DFT results

Q: What does r2SCAN meta-GGA give for CoGe (Pnma)?
A: The formation energy is -0.10 eV per atom.

Task: estimate the r²SCAN+rVV10 result for Zr3Tl2B4 (P-6m2).
Answer: formation energy -0.72 eV per atom